DFT results

Compound	Space group	System	Method	Remark	Result
cubic ordered InAs₀.₂₅P₀.₇₅	P4̄3m, no. 215	Se-on-P substitution (Se_P)	r²SCAN+rVV10 with HSE06 band edges	further charges may be stable	E(+1/0) - E_VBM 1.14 eV; E_CBM - E(+1/0) 0.01 eV
monoclinic YIn₃S₆	P2₁/m, no. 11	Fe-on-In substitution (Fe_In), site 2e at 0.98 0.25 0.7	r²SCAN with HSE06 band edges	further charges may be stable	E(+3/0) - E_VBM 0.41 eV; E_CBM - E(+3/0) 1.57 eV; E(0/-1) - E_VBM 1.90 eV; E_CBM - E(0/-1) 0.08 eV
monoclinic YCuSe₂	P2/m, no. 10	F-on-Se substitution (F_Se), site 2n at 0.26 0.5 0.17	r²SCAN with HSE06 band edges	-	E(+1/0) - E_VBM 1.58 eV; E_CBM - E(+1/0) 0.02 eV
monoclinic bismuth oxyselenide	C2/c, no. 15	vacant O site (Va_O)	r²SCAN+rVV10 with HSE06 band edges	further charges may be stable	E(+2/0) - E_VBM 1.39 eV; E_CBM - E(+2/0) 0.22 eV
cubic boron arsenide	-	Ge-on-As substitution (Ge_As)	r²SCAN with HSE06 band edges	-	E(0/-1) - E_VBM 0.07 eV; E_CBM - E(0/-1) 1.76 eV
α-Al2O3	R-3c	Ge on Al's site next to Zn on Al's site	DFT (r2SCAN)	-	E(+2/+1) - E_VBM -0.22 eV; E(+1/0) - E_VBM 0.19 eV; E(0/-2) - E_VBM 5.34 eV
orthorhombic ordered Sr₂.₅Ca₀.₅AlO₄F	Fmm2, no. 42	Li-on-Ca substitution (Li_Ca)	r²SCAN with HSE06 band edges	further charges may be stable	E(0/-1) - E_VBM 1.13 eV; E_CBM - E(0/-1) 4.86 eV
tetragonal ZrOTe	P4/nmm, no. 129	Pm-on-Zr substitution (Pm_Zr)	r²SCAN+rVV10 with HSE06 band edges	4f levels left out	E(0/-1) - E_VBM 0.02 eV; E_CBM - E(0/-1) 1.27 eV
1T-tin diselenide	P3̄m1, no. 164	Nb-on-Sn substitution (Nb_Sn)	r²SCAN+rVV10 with HSE06 band edges	-	E(+1/0) - E_VBM 0.70 eV; E_CBM - E(+1/0) 0.60 eV; E(0/-1) - E_VBM 1.23 eV; E_CBM - E(0/-1) 0.07 eV
Cs4Mg3H10	Cmce	interstitial Cu	r²SCAN with HSE06 band edges	further charges may be stable	E(0/-1) - E_VBM 3.55 eV; E_CBM - E(0/-1) 0.72 eV
InGaAs2	I-42d	As on In's site	DD-RSH-CAM	-	E(+2/+1) - E_VBM 0.37 eV; E_CBM - E(+2/+1) 0.62 eV; E(+1/0) - E_VBM 0.74 eV; E_CBM - E(+1/0) 0.26 eV
tetragonal Y₂Hf₂O₅Se₂	I4/mmm, no. 139	Mg-on-Y substitution (Mg_Y)	hybrid DFT (HSE06)	further charges may be stable	E(0/-1) - E_VBM 0.04 eV; E_CBM - E(0/-1) 3.06 eV
V2O5	C2/m	interstitial Li	hybrid DFT (HSE06)	further charges may be stable	E(+1/0) - E_VBM 2.53 eV; E_CBM - E(+1/0) 0.61 eV
rhombohedral Na₄HgP₂	R3̄m, no. 166	vacant P site (Va_P)	r²SCAN+rVV10 with HSE06 band edges	-	E(+1/0) - E_VBM 1.25 eV; E_CBM - E(+1/0) 0.33 eV
Bi3In5S12	C2/m	In on Bi's site, site 4i at 0.45 0 0.29	DD-RSH-CAM	further charges may be stable	E(0/-2) - E_VBM 1.79 eV; E_CBM - E(0/-2) 0.44 eV
rhombohedral barium magnesium carbonate	R3̄, no. 148	interstitial H (Hᵢ)	hybrid DFT (HSE06)	-	E(+1/-1) - E_VBM 3.17 eV; E_CBM - E(+1/-1) 3.08 eV
rhombohedral barium hexafluorotitanate	R3̄m, no. 166	Al-on-Ti substitution (Al_Ti)	hybrid DFT (HSE06)	further charges may be stable	E(0/-1) - E_VBM 1.43 eV; E_CBM - E(0/-1) 5.28 eV
monoclinic SrSiN₂	P2₁/c, no. 14	vacant N site (Va_N), site 4e at 0.29 0.09 0.92	r²SCAN with HSE06 band edges	-	E(+3/+2) - E_VBM 0.23 eV; E_CBM - E(+3/+2) 3.85 eV; E(+2/+1) - E_VBM 0.55 eV; E_CBM - E(+2/+1) 3.53 eV; E(+1/0) - E_VBM 3.09 eV; E_CBM - E(+1/0) 0.99 eV
amorphous SnO2	-	interstitial Cu, mean over sites	hybrid DFT (HSE06)	this method failed its lab check; a learned potential made the glass; often metastable	E(+2/+1) - E_VBM 2.65 eV; E_CBM - E(+2/+1) -0.34 eV
cubic Sr₆TiO₈	Fm3̄m, no. 225	interstitial H (Hᵢ)	hybrid DFT (HSE06)	-	E(+1/-1) - E_VBM 3.66 eV; E_CBM - E(+1/-1) 1.09 eV
trigonal Mg₂CdO₃	P3̄m1, no. 164	interstitial H (Hᵢ)	r²SCAN with HSE06 band edges	-	E(+1/0) - E_VBM 3.62 eV; E_CBM - E(+1/0) 0.03 eV
trigonal SrCa₂O₃	P3̄m1, no. 164	vacant Ca site (Va_Ca)	hybrid DFT (HSE06)	further charges may be stable	E(+1/-1) - E_VBM 0.53 eV; E_CBM - E(+1/-1) 4.48 eV; E(-1/-2) - E_VBM 0.91 eV; E_CBM - E(-1/-2) 4.09 eV
trigonal SrMg₂S₃	P3̄m1, no. 164	Ho-on-Sr substitution (Ho_Sr)	r²SCAN with HSE06 band edges	further charges may be stable; 4f levels left out	E(+1/0) - E_VBM 3.04 eV; E_CBM - E(+1/0) 0.49 eV
tetragonal SrTe₃O₈	P4₂/m, no. 84	vacant Te site (Va_Te), site 4j at 0.44 0.22 0	r²SCAN with HSE06 band edges	further charges may be stable	E(-1/-2) - E_VBM 1.14 eV; E_CBM - E(-1/-2) 2.58 eV; E(-2/-3) - E_VBM 1.69 eV; E_CBM - E(-2/-3) 2.04 eV; E(-3/-4) - E_VBM 1.78 eV; E_CBM - E(-3/-4) 1.94 eV